DFT results

Q: What does r2SCAN+U and HSE06 give for FeV2O6 [C2/c]?
A: The highest infrared-active longitudinal optical mode frequency is 1011 cm^-1.

Q: What does r2SCAN+U and HSE06 give for Y3CoO6 [Cmc21]?
A: The highest infrared-active longitudinal optical mode frequency is 712 cm^-1.

Task: estimate the r2SCAN and r2SCAN+rVV10 result for CsCd4As3 [P4/mmm].
Answer: highest infrared-active longitudinal optical mode frequency 191 cm^-1

Task: estimate the r2SCAN and r2SCAN+rVV10 result for dehydroxylated pyrophyllite (Al<sub>2</sub>Si<sub>4</sub>O<sub>11</sub>) [P-1].
Answer: highest infrared-active longitudinal optical mode frequency 1253 cm^-1